Sr2Cu2ZrSe5 (#12)
functional: r²SCAN
average on-site harmonic force constant for strontium: 60 N/m
average on-site harmonic force constant for copper: 66 N/m
average on-site harmonic force constant for zirconium: 103 N/m
average on-site harmonic force constant for selenium: 104 N/m

Cs3KSnO4 (#2)
functional: r²SCAN
crystallographic density Dx: 4.53 g/cm³
signed distance to the hull of all other phases (positive above): 49 meV atom⁻¹
E_coh per atom: 3.54 eV per atom

La3Ru4P4 (#71)
functional: r²SCAN
volume: 18.6 Å3/atom

ZnFeO(BO3) (Pmc21)
functional: r²SCAN+U shifted to the HSE06 gap
n∞: 1.99
clamped-ion dielectric permittivity ε(∞): 3.97
RI at 589 nm: 2.06
birefringence Δn at long wavelengths: 0.085
Δn(589 nm): 0.106
Abbe value: 16

Co8Al (#139)
functional: r²SCAN
σ_abs/V for a small spherical nanoparticle in water at λ = 400–700 nm: 15 μm²/μm³
σ_abs/V for a small spherical nanoparticle in water at λ = 700–1350 nm: 4.1 μm²/μm³

Li4AlIrO6 (C2)
functional: r²SCAN
net magnetization: 0.17 μ_B/atom

Ca2MgZn3 (#194)
functional: r²SCAN
σ_abs/V for a small spherical nanoparticle in water at λ = 400–700 nm: 29 μm²/μm³
σ_abs/V for a small spherical nanoparticle in water at λ = 700–1350 nm: 2.9 μm²/μm³

hexagonal YAlO3 (#194)
functional: LAK
heat of formation: -3.49 eV per atom
expt.: YAlO3 (perovskite, Pnma): formation enthalpy = -1813.4 kJ/mol, or -3.7589 eV/atom (298 K)